Calculated properties

polar orthorhombic HfO2 in Pca21, no. 29, Mo dopant on a Hf site (MoHf) / HSE / E_ZPL (electron capture, initial charge +1) 3.63 eV / Franck–Condon relaxation energy on electron trapping by the +1 charge state 1.04 eV / average phonon energy for electron capture in charge state +1 79 meV / lower limit of the Huang-Rhys parameter for electron capture at q = +1 13.2 / classical barrier height Eb for radiationless electron capture at defect charge +1 1.61 eV / vertical emission energy for radiative electron capture by the +1 state 2.59 eV
C12H6Br4O4S in C2/c, no. 15 / r²SCAN+rVV10 / electron occupation of the 3p subshell per sulfur atom 1.6 / centroid of the occupied S 3p PDOS (E_VBM = 0) -7.37 eV / electron occupation of the 4p subshell per bromine atom 5.0 / centroid of the occupied Br 4p PDOS (E_VBM = 0) -2.54 eV
Hf4In2BN in P-3m1 / r²SCAN / Fermi-level DOS including spin-orbit effects 0.34 per eV per atom
Hg3MgTe4 in P-43m, no. 215, Al dopant on a Mg site (AlMg) / r²SCAN+rVV10 with HSE06 band edges / transition level ε(+/0) measured from the VBM 0.76 eV / donor ionization energy (+/0) 0.00 eV
Nb3Y11O24 in P1, no. 1 / r²SCAN (remark: signs depend on the cell's orientation) / electrooptic constant r33 3.14 pm/V / electrooptic constant r43 2.45 pm/V / electrooptic constant r32 2.11 pm/V / electrooptic constant r41 -1.65 pm/V / electrooptic constant r11 -1.37 pm/V / electrooptic constant r22 1.31 pm/V
GaAuV6 in C2/m, no. 12 / r²SCAN / net spin magnetic moment including spin–orbit interaction 0.52 μB per formula unit
Ta3BiO9 in P21/m, no. 11 / r²SCAN with spin–orbit coupling / Eg (r2SCAN+SOC) 3.22 eV
U4Tc7Si6 in Im-3m / r²SCAN / ρ 10.88 g cm⁻³ / energy relative to competing phases -78 meV per atom / cohesive energy 6.11 eV per atom / total density of states (TDOS) at EF 0.49 per eV per atom